Q: What does r2SCAN+rVV10 give for LiLaBi2 [P4/nmm, tetragonal]?
A: The unit cell volume (8 atoms) is 225.8 Å³.

Q: What does CHGNet 0.3.0 (machine-learned potential) give for CoLaScO4 [I4mm, tetragonal]?
A: The unit cell volume (Z = 2) is 175.3 Å³.

Q: What does SCAN give for VW [Pm-3m]?
A: The unit cell volume (Z = 1) is 28.50 Å³.

Task: estimate the PET-OMat-S (machine-learned potential) result for Ba2Au4AlGaGe2 [C222, orthorhombic].
Answer: unit cell volume 477.9 Å³ and number of formula units Z 2

Task: estimate the DFT (PBEsol) result for CoPt [Pm-3m].
Answer: unit cell volume (Z = 1) 26.13 Å³ and volume per atom 13.06 Å³

Q: What does DFT-LDA give for BaSrTi2O6 [Fm-3m, cubic]?
A: The unit cell volume is 476.0 Å³, the number of atoms in the cell is 40 and the volume per atom is 11.90 Å³.

Q: What does r2SCAN meta-GGA give for rutile-type OsO2?
A: The unit cell volume (6 atoms) is 64.20 Å³.

Q: What does r2SCAN-L give for Hf [R-3m, rhombohedral]?
A: The unit cell volume (hexagonal axes, 9 atoms) is 201.7 Å³.